DFT results

## (10-10) intermetallic BaPd2Ga3 surface (#191)
r2SCAN results
meta-GGA (r2SCAN) adsorption energy for *C: 3.51 eV
*CH3 adsorption energy ΔE from r2SCAN: 0.62 eV
r2SCAN adsorption energy of C relative to that of CH3: 2.89 eV